S in Cmme | r²SCAN+D3(BJ)+SOC | unit cell volume: 193.8 Å³ | number of atoms in the cell: 8
TiAu4Zn3 in P4/mmm | N12 | volume of the conventional unit cell (Z = 1): 127.4 Å³
triclinic In3ZnPTe3Se in P1 | BEEF-vdW | cell volume V (9 atoms): 291.1 Å³
tetragonal MnCo4Ni3 intermetallic in P-4m2 | PBEsol | volume of the unit cell (Z = 1): 84.98 Å³